First-principles data

formula	symmetry	method	formation enthalpy [eV/atom]
CsTeSe	Cm, no. 8	r²SCAN+rVV10	-0.76
TaKSe<sub>3</sub>	P2<sub>1</sub>/c, no. 14	r²SCAN	-1.11